Task: estimate the EAM (force field) result for Ta2Ag [P-3m1] (remark: doubtful: it relaxed to a cell whose proportions differ from the given one's by over 8%).
Answer: unit cell volume (Z = 1) 54.71 Å³

Q: What does r2SCAN-L give for tetragonal Sc3AgAl2 [P4/mmm]?
A: The unit cell volume (Z = 1) is 116.5 Å³.

Task: estimate the GFN1-xTB (tight binding) result for monoclinic ordered Sn0.1Ge0.9 [Cm].
Answer: unit cell volume 499.9 Å³ and number of atoms in the cell 20

Q: What does PBE give for MnFeNi2 [I-4m2]?
A: The unit cell volume is 94.46 Å³ and the number of formula units Z is 2.

Task: estimate the r²SCAN result for MoCr2Ir5 [Fmm2].
Answer: unit cell volume 448.0 Å³ and number of formula units Z 4

Task: estimate the PET-OMat-S (machine-learned potential) result for CoNiB2 [Pmn21].
Answer: unit cell volume 63.06 Å³ and number of atoms in the cell 8

Q: What does SevenNet-l3i5 (machine-learned potential) give for hexagonal PuGa2 [P6/mmm]?
A: The unit cell volume is 61.99 Å³ and the number of atoms in the cell is 3.

Task: estimate the r²SCAN result for hexagonal LaPt2Ga [P63/mmc].
Answer: unit cell volume 166.1 Å³ and number of atoms in the cell 8

Q: What does MACE-MPA-0 (machine-learned potential) give for rhombohedral K2Sn2O3?
A: The unit cell volume (hexagonal axes, Z = 3) is 482.6 Å³.

Task: estimate the MACE-MPA-0 (machine-learned potential) result for tetragonal Ga4PN2Sb [P-4m2].
Answer: unit cell volume (8 atoms) 140.6 Å³

Q: What does r²SCAN give for rhombohedral Ru5Pt2Ni [R-3m]?
A: The unit cell volume (hexagonal axes, Z = 3) is 339.6 Å³ and the volume per atom is 14.15 Å³.

Task: estimate the r²SCAN result for hexagonal LaPd2Ga3 [P6/mmm].
Answer: unit cell volume (Z = 1) 110.0 Å³ and volume per atom 18.33 Å³

Q: What does LDA give for cubic Li2PdSb [F-43m]?
A: The unit cell volume (16 atoms) is 242.6 Å³.

Task: estimate the PET-OMat-S (machine-learned potential) result for hexagonal Pd3C [P6322].
Answer: unit cell volume (8 atoms) 106.7 Å³

Q: What does r2SCAN+D3(BJ) give for monoclinic Zr3TaSe8 [P2/m]?
A: The unit cell volume (12 atoms) is 293.8 Å³.

Task: estimate the PBEsol result for SrV3Sb4 [Fmmm].
Answer: unit cell volume 1335 Å³ and number of formula units Z 8

Q: What does PET-MAD-S 1.6+D3(BJ) (machine-learned potential) give for monoclinic Ag2Al2TeSe3 [C2]?
A: The unit cell volume (16 atoms) is 409.0 Å³.

Q: What does MACE-MPA-0 (machine-learned potential) give for orthorhombic ordered Ru2Si0.5Ge0.5 [Pmc21]?
A: The unit cell volume (12 atoms) is 163.4 Å³ and the volume per atom is 13.62 Å³.

Task: estimate the PET-OMAD-S (machine-learned potential) result for ZrTiPd2Si4 [P4mm].
Answer: unit cell volume 121.2 Å³ and number of atoms in the cell 8

Task: estimate the HSE06 result for trigonal SrPbS2O8 [P-3m1].
Answer: unit cell volume 195.0 Å³ and number of formula units Z 1

Q: What does r²SCAN give for tetragonal Nb2Cr3 [I4/mmm]?
A: The unit cell volume (Z = 2) is 139.9 Å³.

Q: What does PET-OMat-S (machine-learned potential) give for monoclinic SrZrZn4Sb4 [P2/m]?
A: The unit cell volume is 255.3 Å³, the number of formula units Z is 1 and the volume per atom is 25.53 Å³.

Task: estimate the PBEsol result for Sc2InN [P63/mmc].
Answer: unit cell volume 133.8 Å³, number of formula units Z 2 and volume per atom 16.73 Å³

Task: estimate the r²SCAN result for tetragonal La2SnTe2 [P4/nmm].
Answer: unit cell volume (10 atoms) 339.6 Å³ and volume per atom 33.96 Å³

Q: What does r2SCAN+U give for tetragonal CoTaO4 [I41md]?
A: The unit cell volume is 262.1 Å³ and the number of formula units Z is 4.

Q: What does PBE give for tetragonal Re2Al [I4/mmm]?
A: The unit cell volume (6 atoms) is 86.76 Å³ and the volume per atom is 14.46 Å³.

Task: estimate the PET-MAD-S 1.6 (machine-learned potential) result for orthorhombic Ca3SiO [Imma].
Answer: unit cell volume 413.9 Å³ and number of atoms in the cell 20

Q: What does PET-OMat-S+D3(BJ) (machine-learned potential) give for cubic LiZnN [F-43m]?
A: The unit cell volume is 114.3 Å³ and the number of formula units Z is 4.

Q: What does PET-OMAD-S (machine-learned potential) give for rhombohedral Rb3Au3Sb2 [R-3m]?
A: The unit cell volume (hexagonal axes, 24 atoms) is 765.9 Å³ and the volume per atom is 31.91 Å³.

Q: What does SevenNet-0 (machine-learned potential) give for monoclinic HfTi3N4 [C2/m]?
A: The unit cell volume is 326.3 Å³, the number of formula units Z is 4 and the volume per atom is 10.20 Å³.

Q: What does MACE-MPA-0 (machine-learned potential) give for orthorhombic Ti3TaCo4Ga4 [Pmm2]?
A: The unit cell volume is 166.5 Å³, the number of atoms in the cell is 12 and the volume per atom is 13.87 Å³.

Task: estimate the PET-OMAD-S (machine-learned potential) result for monoclinic HfSiGe2O8 [C2/m].
Answer: unit cell volume 232.2 Å³ and number of formula units Z 2